First-principles data

AsBiSc₄Te₂ in #10 by r2SCAN meta-GGA -> unit cell volume (8 atoms) 197.6 Å³
Cu2InGaSe3S in P1 by SevenNet-0 (machine-learned potential) -> unit cell volume 183.9 Å³, number of atoms in the cell 8